Calculated properties

Formula; Space group; Theory; Result
Al2InSb3; P3m1; PBE; "cell volume V (6 atoms) 193.2 Å³; volume per atom 32.19 Å³"
C3Ge3Pb4; R3m; r2SCAN; unit cell volume (hexagonal axes, Z = 3) 657.8 Å³
LiNb8O16; P-1; r²SCANh; "unit-cell volume 283.5 Å³; number of formula units Z 1"
NbSiSb; P4/nmm; r2SCAN; unit cell volume (6 atoms) 109.7 Å³
GeSiN2O; P21; AM05; "volume of the unit cell 130.0 Å³; number of atoms in the cell 10"
B3Ti; C2/m; HSE06; cell volume (Z = 4) 134.2 Å³
HfInPd2; P4/mmm; r2SCAN; "unit cell volume (Z = 1) 72.40 Å³; volume per atom 18.10 Å³"
Ge4SiSn3; P-43m; r2SCAN; "conventional cell volume 213.9 Å³; number of formula units Z 1"